DFT results

trigonal MoWS$_2$Se$_2$ (P3m1) by SevenNet-l3i5+D3(BJ) (machine-learned potential) => volume of the conventional unit cell 110.4 Å³, number of formula units Z 1
triclinic CuAsO$_2$ (P-1) by rVV10 => volume of the conventional unit cell (Z = 2) 117.9 Å³
tetragonal intermetallic NbV$_3$ (P4/nmm) by HISS+SOC (remark: doubtful: it relaxed to a cell whose proportions differ from the given one's by over 8%) => volume of the conventional unit cell 115.0 Å³, number of atoms in the cell 8
triclinic intermetallic Fe$_2$Co$_{13}$ (P-1) by r²SCAN+rVV10 => volume of the conventional unit cell 162.6 Å³, number of formula units Z 1
Cu3N (Pm-3m) by DFT (PBEsol) => volume of the conventional unit cell 53.40 Å³, number of formula units Z 1, volume per atom 13.35 Å³
triclinic AlPO$_4$ (P-1) by r2SCAN meta-GGA => volume of the conventional unit cell 627.8 Å³, number of atoms in the cell 36, volume per atom 17.44 Å³
cubic zinc silver germanide (ZnAg$_2$Ge) (Fm-3m) by SCAN => volume of the conventional unit cell 267.3 Å³, number of formula units Z 4
monoclinic sodium gallium phosphide (NaGaP) (C2/m) by r²SCAN+rVV10 => volume of the conventional unit cell (Z = 12) 782.6 Å³
tetragonal ZnCdSiTe$_4$ (I-4) by r²SCANh => volume of the conventional unit cell 441.3 Å³, number of atoms in the cell 14
Mg4AgGa (C2/m) by r2SCAN meta-GGA => volume of the conventional unit cell (Z = 2) 237.4 Å³
tetragonal intermetallic SrAl$_4$ (I4/mmm) by r²SCAN+D3(BJ) => volume of the conventional unit cell (10 atoms) 217.5 Å³
monoclinic lead zirconium titanium oxide (Pb$_2$ZrTiO$_8$) (P2/c) by r²SCAN+rVV10 => volume of the conventional unit cell 295.7 Å³, number of atoms in the cell 24
rhombohedral Ag$_2$TeBr$_6$ (R-3) by rVV10 => volume of the conventional unit cell (hexagonal axes) 798.5 Å³, number of atoms in the cell 27
Cu4MnS4 (I-42m) by r2SCAN meta-GGA => volume of the conventional unit cell 302.9 Å³, number of atoms in the cell 18
orthorhombic lithium tantalum nitride (LiTa$_2$N$_3$) (Pnma) by r2SCAN meta-GGA => volume of the conventional unit cell 242.9 Å³, number of formula units Z 4
SrZnB2O5 (C2) by DFT (PBEsol) => volume of the conventional unit cell 211.4 Å³, number of formula units Z 2
rhombohedral intermetallic SrCa$_6$ (R-3) by DFT (PBEsol) => volume of the conventional unit cell (hexagonal axes, 21 atoms) 876.6 Å³
monoclinic zinc lead bismuth antimonide (ZnPbBiSb) (Cc) by PET-MAD-S 1.6 (machine-learned potential) => volume of the conventional unit cell 548.8 Å³, number of formula units Z 4, volume per atom 34.30 Å³
monoclinic barium chromium tin oxide (Ba$_4$Cr$_3$SnO$_{12}$) (C2/m) by PBE+U => volume of the conventional unit cell (Z = 2) 521.6 Å³
Zn3Bi (P-1) by r²SCAN+rVV10 => volume of the conventional unit cell (48 atoms) 954.7 Å³
orthorhombic sodium gold fluoride (NaAuF$_4$) (Pcca) by r2SCAN meta-GGA => volume of the conventional unit cell (24 atoms) 343.2 Å³
monoclinic ZrAg$_2$KCsS$_4$ (P2) by PET-OMat-S (machine-learned potential) => volume of the conventional unit cell 262.4 Å³, number of atoms in the cell 9
orthorhombic thallium gold sulfide (Tl$_2$Au$_4$S$_3$) (Pmmn) by r2SCAN meta-GGA => volume of the conventional unit cell 443.3 Å³, number of atoms in the cell 18
cubic intermetallic NiZn$_3$ (Pm-3m) by DFT (PBEsol) => volume of the conventional unit cell 49.72 Å³, number of atoms in the cell 4